Calculations on hole transport in Sr5OS4 (I4) with r2SCAN + SOC yield a peak relaxation-time-normalized power factor at 300 K with S at least 100 μV K⁻¹ in absolute value of 11 ×10¹⁰ W/(m K² s).
Calculations on TlCu(SO4)(OH) (P21/m) with r2SCAN+U+rVV10 yield an onset of opposite-spin states below the top of the valence band of 0.02 eV and an energy separation between the spin-up and spin-down conduction band minima of 2.02 eV.
Calculations on Y3Cu4Ge4 (Immm) with DFT (r2SCAN) yield a Ge 4p orbital occupancy per atom of 3.3 and an E_F-referenced center of mass of the occupied Ge 4p partial DOS of -2.94 eV.
With DFT (r2SCAN), we obtain for the amorphous SiO2/largely crystalline HfO2 stack with an V–Zr oxide layer, 50% V and 50% Zr (remark: a learned potential made the glass) a threshold voltage shift ΔV_th of -0.211 V, an additional thickness of 3.169 Å and an E_form per cation w.r.t. crystalline oxide of 0.081 eV.
With r2SCAN+rVV10, we obtain for FrGdZnS3 (Cmcm) a ΔE_hull of 0.0 meV atom⁻¹, a calculated density of 5.39 g/cm3 and a formation energy with SOC of -1.740 eV/atom.
Calculations on the (100) surface of Zn3SeS2 (Imm2) with DFT (r2SCAN) yield a surface formation energy of 0.49 J/m^2.
Calculations on TlPu2Br6 (P-31m) with r2SCAN+rVV10 shifted to the HSE06 gap yield an index of refraction at 589 nm for light polarized perpendicular to the c-axis of 2.04 and a n (E ∥ c, λ = 589 nm) of 2.12.
Calculations on Ca3LaAlAs4 (Cc) with DFT (r2SCAN) yield a cell volume per atom of 26.3 Å³ per atom.
With r2SCAN with HSE06 band edges, we obtain for Al replacing Mg in MgGeTeO6 (P-31c) (chemical potentials set by the host's decomposition products) (remark: further charges may be stable) an E_form at the VBM (q = +1) of -0.99 eV and an E_form at the VBM (q = -1) of 8.09 eV.
Calculations on CsYCoBr6 (C2) with r2SCAN+U+rVV10 yield a Cs 5p orbital occupancy per atom of 6.0, a barycentre of the filled part of the Cs 5p band referenced to the valence band edge E_v of -6.65 eV, an Y 4d orbital occupancy per atom of 1.6, a Co 3d orbital occupancy per atom of 7.3, a barycentre of the filled part of the Co 3d band referenced to the valence band edge E_v of -3.13 eV and a Br 4p orbital occupancy per atom of 5.5.
With r2SCAN+U+rVV10 shifted to the HSE06 gap, we obtain for ordered TiI1.5Br1.5 (P-62m) a computed absorption edge offset above E_g of 0.11 eV, an absorption threshold for vertical transitions at α = 10 μm⁻¹ of 2.81 eV, an α_direct at λ = 589 nm of 0.00 per μm and a photovoltaic efficiency limit of a 0.5 μm film from direct optical transitions of 13.0 %.
With DD-RSH-CAM, we obtain for Mg replacing Al in sillimanite (Al2SiO5) (at (0, 0, 0), Wyckoff 4a) (remark: further charges may be stable) an E(0/-) - E_VBM of 3.01 eV and an E_CBM - E(0/-) of 6.54 eV.